Computed values

| Formula | Space group | Theory | Remark | Result |
|---|---|---|---|---|
| Cu4KRbSi2 | P-6m2 | DFT (r2SCAN) | - | cell volume 178.2 Å³; number of atoms in the cell 8 |
| C10H8Br2Cl2As2Pt | P-1 | HSE06+D3(BJ) | - | cell volume 343.4 Å³; number of formula units Z 1 |
| SnSrLi2S4 | I-42m | DFT (r2SCAN) | - | cell volume 358.6 Å³; number of atoms in the cell 16 |
| Hf3ZrO8 | C2/m | PET-OMAD-S+D3(BJ) (machine-learned potential) | - | cell volume 295.1 Å³; number of formula units Z 2 |
| tungsten carbide | P63mc | DFT (PBEsol) | - | cell volume 49.45 Å³; number of formula units Z 2 |
| AlInCu2O4 | P2/m | DFT (PBE) | - | cell volume 98.56 Å³; number of formula units Z 1; volume per atom 12.32 Å³ |
| Zn3CdMg2O6 | R3 | SevenNet-0 (machine-learned potential) | - | cell volume (hexagonal axes) 469.0 Å³; number of formula units Z 3 |
| BTe | P-3m1 | r²SCAN+D3(BJ) | - | cell volume (Z = 2) 84.18 Å³ |
| 2H-indium arsenide | - | PBE+D3 | - | cell volume 114.8 Å³; number of formula units Z 2 |
| ZrTiSe4 | P21/m | DFT (PBE) | - | cell volume 269.3 Å³; number of atoms in the cell 12 |
| SbGaNAs | Pmm2 | PBE+D3(BJ) | - | cell volume (4 atoms) 77.01 Å³ |
| Cr3Si-type PtV3 | - | DFT (PBE) | - | cell volume (Z = 2) 111.3 Å³ |
| AlAgO3 | Pm-3m | DFT (PBEsol) | - | cell volume (Z = 1) 60.34 Å³; volume per atom 12.07 Å³ |
| Nb4SnSe8 | C2/m | r²SCAN+rVV10 | - | cell volume 585.3 Å³; number of atoms in the cell 26 |
| ScBN2 | Cm | rev-vdW-DF2 | - | cell volume 308.5 Å³; number of atoms in the cell 24 |
| stannite-type CdCu2GeTe4 | - | DFT-LDA | - | cell volume (Z = 2) 442.0 Å³ |
| ZnAgMn2 | P4/mmm | PET-OMat-S (machine-learned potential) | not the ground state | cell volume 60.47 Å³; number of atoms in the cell 4 |
| RhGaS3 | Pnma | DFT (r2SCAN) | - | cell volume (Z = 4) 417.8 Å³ |
| scandia | Pna21 | DFT (r2SCAN) | - | cell volume 492.8 Å³; number of formula units Z 8 |
| CoFe | R-3m | SevenNet-l3i5 (machine-learned potential) | - | cell volume (hexagonal axes) 66.24 Å³; number of formula units Z 3 |
| GaAlZn4O7 | P63/mmc | DFT (r2SCAN) | - | cell volume (26 atoms) 286.4 Å³ |
| Al2Ir4CoMn | P4/mmm | DFT (r2SCAN) | - | cell volume (8 atoms) 107.5 Å³ |
| wurtzite-derived Mg2SbN3 | - | DFT (r2SCAN) | - | cell volume 323.5 Å³; number of formula units Z 4; volume per atom 13.48 Å³ |
| PbSn2S3 | I4/mmm | r²SCAN+rVV10 | - | cell volume 298.6 Å³; number of formula units Z 2 |